DFT results

1. Heusler Rh₂MnGe(331) surface: r2SCAN meta-GGA specific surface energy 1.70 J/m^2
2. trigonal LaAuZnAs₂(11-20) surface (space group P3m1), slab thickness = 4.3 Å: DFT (PBEsol) specific surface energy 0.66 J/m^2
3. cubic ScTiCo₂(110) surface (space group Fm-3m), slab thickness = 6.4 Å: r2SCAN meta-GGA (remark: doubtful: it includes the strain energy of another functional's geometry) specific surface energy 2.10 J/m^2
4. tetragonal AgCuIn₂Se₄(102) surface (space group I-4): r²SCAN+rVV10 specific surface energy 0.54 J/m^2
5. Heusler YPd₂Sb(110) surface, terminated by YPd₂Sb over YPd₂Sb: r2SCAN meta-GGA specific surface energy 0.95 J/m^2
6. hexagonal TbNi₂Ir₃(10-10) surface (space group P6/mmm), NSP calculation: r2SCAN meta-GGA specific surface energy 2.38 J/m^2
7. ThTaN3 (space group Pnma), (101) surface: r²SCAN+rVV10 specific surface energy 2.06 J/m^2
8. triclinic Zn₁₅Hf₁₆RuO₄₈(001) surface (space group P1): r2SCAN meta-GGA (remark: may be polar) specific surface energy 1.58 J/m^2
9. monoclinic Zn₂HfTiN₄(010) surface (space group Pc): r2SCAN meta-GGA specific surface energy 1.46 J/m^2
10. orthorhombic GeSe₂(111) surface (space group Fdd2): r²SCAN+rVV10 (remark: perhaps lowered by a distortion) specific surface energy 0.28 J/m^2
11. rhombohedral Ti₃N₂(11-23) surface (space group R-3c): r2SCAN meta-GGA specific surface energy 2.24 J/m^2
12. cubic LaYRuPd(110) surface (space group F-43m), slab thickness = 4.9 Å: MACE-MPA-0 (machine-learned potential) specific surface energy 0.72 J/m^2